Computed values

Task: estimate the r2SCAN result for CaSc5Se6 in C2/m, monoclinic.
Answer: daylight transmission at 10 nm thickness 85 %, hyperbolic bandwidth 0.00 eV and mean ε2 over 800–2500 nm (interband only, no Drude term) 10

Task: estimate the r2SCAN result for CaHf2ZrN4 in Imma.
Answer: daylight transmission at 10 nm thickness 82 %, hyperbolic bandwidth 0.00 eV and mean ε2 over 800–2500 nm (interband only, no Drude term) 6.2

Q: What does r2SCAN give for AgF6Na2Pb in R3, rhombohedral?
A: The daylight transmission at 10 nm thickness is 99 %, the hyperbolic bandwidth is 0.00 eV and the mean ε2 over 800–2500 nm (interband only, no Drude term) is 3.0.

Task: estimate the r²SCAN+rVV10 result for AgBa3O in C2/m, monoclinic.
Answer: daylight transmission at 10 nm thickness 64 %, hyperbolic bandwidth 0.00 eV and mean ε2 over 800–2500 nm (interband only, no Drude term) 20

Task: estimate the r2SCAN result for N3YZr2 in I4/mmm, tetragonal.
Answer: daylight transmission at 10 nm thickness 83 %, hyperbolic bandwidth 0.00 eV and mean ε2 over 800–2500 nm (interband only, no Drude term) 12

Task: estimate the r2SCAN result for LaS5Y4 in Immm, orthorhombic.
Answer: daylight transmission at 10 nm thickness 76 %, hyperbolic bandwidth 0.00 eV and mean ε2 over 800–2500 nm (interband only, no Drude term) 3.5

Task: estimate the r²SCAN+rVV10 result for C8H7Cl4N2O2 in P21/m, monoclinic.
Answer: daylight transmission at 10 nm thickness 93 %, hyperbolic bandwidth 0.74 eV and mean ε2 over 800–2500 nm (interband only, no Drude term) 0.00

Task: estimate the r²SCAN+U result for K2Cu2IrO6 in R-3m.
Answer: daylight transmission at 10 nm thickness 64 %, hyperbolic bandwidth 0.93 eV and mean ε2 over 800–2500 nm (interband only, no Drude term) 23

Q: What does r²SCAN+rVV10 give for CuGeMg2Se4 in I-42m, tetragonal?
A: The daylight transmission at 10 nm thickness is 65 %, the hyperbolic bandwidth is 0.34 eV and the mean ε2 over 800–2500 nm (interband only, no Drude term) is 2.3.

Task: estimate the r2SCAN result for MgYZn in P-62m, hexagonal.
Answer: daylight transmission at 10 nm thickness 28 %, hyperbolic bandwidth 0.00 eV and mean ε2 over 800–2500 nm (interband only, no Drude term) 35

Task: estimate the r²SCAN+rVV10 result for Br6SiTb4 in Pbam, orthorhombic.
Answer: daylight transmission at 10 nm thickness 48 %, hyperbolic bandwidth 1.04 eV and mean ε2 over 800–2500 nm (interband only, no Drude term) 0.70

Task: estimate the r2SCAN result for Cu2PdAlSe4 in I-42m.
Answer: daylight transmission at 10 nm thickness 87 %, hyperbolic bandwidth 0.00 eV and mean ε2 over 800–2500 nm (interband only, no Drude term) 19

Task: estimate the r2SCAN result for Al6Pd5 in Immm, orthorhombic.
Answer: daylight transmission at 10 nm thickness 58 %, hyperbolic bandwidth 0.00 eV and mean ε2 over 800–2500 nm (interband only, no Drude term) 39

Q: What does r²SCAN+U+rVV10 give for dirubidium tetrachlorochromate (Rb2CrCl4) in I4/mmm, tetragonal?
A: The daylight transmission at 10 nm thickness is 99 %, the hyperbolic bandwidth is 0.30 eV and the mean ε2 over 800–2500 nm (interband only, no Drude term) is 1.4.

Q: What does r2SCAN give for Zr3CN2 in P-3m1?
A: The daylight transmission at 10 nm thickness is 77 %, the hyperbolic bandwidth is 0.00 eV and the mean ε2 over 800–2500 nm (interband only, no Drude term) is 2.8.

Q: What does r2SCAN give for Ca2AgAl in P21/m?
A: The daylight transmission at 10 nm thickness is 43 %, the hyperbolic bandwidth is 0.00 eV and the mean ε2 over 800–2500 nm (interband only, no Drude term) is 38.

Task: estimate the r²SCAN+rVV10 result for CeO4Rb5 in Cmmm, orthorhombic.
Answer: daylight transmission at 10 nm thickness 96 %, hyperbolic bandwidth 0.59 eV and mean ε2 over 800–2500 nm (interband only, no Drude term) 3.6

Task: estimate the r²SCAN+rVV10 result for Rb4TlBr6 in P4/mnc.
Answer: daylight transmission at 10 nm thickness 92 %, hyperbolic bandwidth 1.07 eV and mean ε2 over 800–2500 nm (interband only, no Drude term) 0.06

Task: estimate the r2SCAN result for Al3C4Zr2 in P63/mmc, hexagonal.
Answer: daylight transmission at 10 nm thickness 40 %, hyperbolic bandwidth 0.95 eV and mean ε2 over 800–2500 nm (interband only, no Drude term) 0.66

Q: What does r2SCAN give for Ca4MgSr3 in P4/mmm, tetragonal?
A: The daylight transmission at 10 nm thickness is 64 %, the hyperbolic bandwidth is 0.00 eV and the mean ε2 over 800–2500 nm (interband only, no Drude term) is 21.

Task: estimate the r2SCAN result for N4Sc2YZr in R3m, rhombohedral.
Answer: daylight transmission at 10 nm thickness 88 %, hyperbolic bandwidth 0.06 eV and mean ε2 over 800–2500 nm (interband only, no Drude term) 12